First-principles data

When α-PbO2-type titanium dioxide is calculated with Buckingham (force field), the volume of the conventional unit cell is 120.0 Å³ and the number of formula units Z is 4.
When Nb<sub>2</sub>As<sub>2</sub>P in Cm, no. 8 is calculated with r2SCAN, the unit cell volume is 368.6 Å³ and the number of formula units Z is 4.